First-principles data

Ba2PCl (R-3m), at T = 300 K by r2SCAN+rVV10 -> cubic forces at classical thermal displacements percent of harmonic 20, four phonon percent of heat carrying phonons scattering 14, tunnelling percent of conductivity 3
Tb4O4S3 (Amm2), (1 0 0) face by DFT (r2SCAN) -> surface energy 1.10 J/m2
La2CuGaSe5 (Cmc2_1), La vacancy (V_La), 4a position with (x, y, z) = (0, 0.13, 0.38) by r2SCAN+rVV10 with HSE06 band edges -> unpaired electrons (charge -2) 1, unpaired electrons (charge -3) 0.00
MgIrP (P2_1/c) by DFT (r2SCAN) -> colour CIELAB (L*) 72, colour CIELAB (a*) 2, colour CIELAB (b*) 1, colour CIELAB (C*) 2
NaPbMnBr5 (C2/c) by r2SCAN+U+rVV10 -> electron effective mass 1.30 m_e
LiCu3SiTe2Se2 (Pnma), interstitial H by the study of a defect (r2SCAN, against HSE06's band edges) -> defect's formation energy in mid-gap, under the growth that favours it 1.18 eV
C12H10F13IN2S (P-1) by r2SCAN+rVV10 -> electrons per atom (filled shells, S 3p) 3.9, band centre from the valence band top (filled shells, S 3p) -3.40 eV, electrons per atom (filled shells, I 5p) 5.7, band centre from the valence band top (filled shells, I 5p) -0.22 eV, electrons per atom (filled shells, F 2p) 5.1, band centre from the valence band top (filled shells, F 2p) -6.96 eV
Mg4Pd5Ga (P4/mmm) by DFT (r2SCAN) (remark: metallic, and in good metals electrons carry most of the heat) -> bulk over shear modulus 3.65, longitudinal sound speed 4.51 km/s, transverse sound speed 2.02 km/s, mean sound speed 2.28 km/s, Debye temperature 272 K, minimum lattice thermal conductivity 0.77 W/(m K)